Computed values

Q: What does r2SCAN with HSE06 band edges give for O vacancy in ZrGe2O6 (space group C2/c) (site 8f at 0.13 0.49 0.95, in the growth that favours it most)?
A: The energy of formation for net charge +2 with the electron chemical potential at the VBM is -5.54 eV, the energy of formation for net charge 0 with the electron chemical potential at the VBM is 0.47 eV, the energy of formation for net charge -1 with the electron chemical potential at the VBM is 5.40 eV and the energy of formation for net charge -2 with the electron chemical potential at the VBM is 10.38 eV.

Task: estimate the r2SCAN with HSE06 band edges result for N replacing O (N_O) in Cd5OS4 (space group I-4m2) (in the growth that favours it most).
Answer: energy of formation for net charge +1 with the electron chemical potential at the VBM 3.56 eV, energy of formation for net charge 0 with the electron chemical potential at the VBM 2.69 eV and energy of formation for net charge -1 with the electron chemical potential at the VBM 4.27 eV